Computed values

| formula | symmetry | functional | result |
|---|---|---|---|
| YRhIn2 | Cmcm | PBEsol | cell volume V (16 atoms) 337.4 Å³ |
| RbNi6In3Sb2 | P-3m1 | r2SCAN+rVV10 | cell volume V (Z = 2) 448.1 Å³; volume per atom 18.67 Å³ |